First-principles data

NaLiMgZrSe4 (P2/m), -0.5% uniaxial strain along [100]; hybrid DFT (HSE06); longest Zr bond length in the first coordination shell 2.725 Å; mean lateral strain ε<sub>lat</sub> 0.114 %